Q: What does DFT-PBE give for CdTe?
A: The cell volume (8 atoms) is 291.1 Å³.